Simulation summary

intermetallic TaCu in P6̄m2, no. 187
functional: PBEsol
unit cell volume: 29.93 Å³
number of formula units Z: 1
volume per atom: 14.97 Å³

intermetallic TiTa₂Mo in F4̄3m, no. 216
functional: PBEsol
unit cell volume (16 atoms): 264.4 Å³